At the PBE+D3 level, Ga2TeSe [P3m1] shows a conventional cell volume of 226.3 Å³ and a number of atoms in the cell of 8.
According to r2SCAN+rVV10, wurtz-stannite MgCu2SiSe4 has a volume of the unit cell of 347.0 Å³ and a number of atoms in the cell of 16.
According to r2SCAN+rVV10, Sn5Pt3Pb4O24 [#3] has a unit cell volume of 443.2 Å³ and a number of atoms in the cell of 36.
At the EAM (force field) level, PdCoPt6Fe8 [#2] shows a volume of the conventional unit cell (16 atoms) of 202.3 Å³.
At the PET-OMat-S (machine-learned potential) level, V2ZnO6 [#5] shows a volume of the unit cell of 262.6 Å³, a number of atoms in the cell of 18 and a volume per atom of 14.59 Å³.
According to r2SCAN+rVV10, MoNi4 [I4/m] has a conventional cell volume (10 atoms) of 112.2 Å³.
At the r2SCAN+U level, Ba2TaWO6 [Fm-3m] shows a unit-cell volume of 557.2 Å³, a number of formula units Z of 4 and a volume per atom of 13.93 Å³.
At the r2SCAN+SOC level, TaVSi2As2 [P4mm] shows a unit cell volume (6 atoms) of 91.06 Å³.
At the r2SCAN+U level, IrMnBaO6 [#149] shows a cell volume of 130.1 Å³ and a number of atoms in the cell of 9.
According to r2SCAN+U, W12In11CoO48 [#65] has a unit cell volume (Z = 2) of 1732 Å³.
At the r2SCAN level, PbSb [#225] shows a conventional cell volume (Z = 4) of 252.7 Å³.
According to PET-MAD-S 1.6 (machine-learned potential), GaAlInSc2N5 [#8] has a cell volume V (20 atoms) of 211.8 Å³.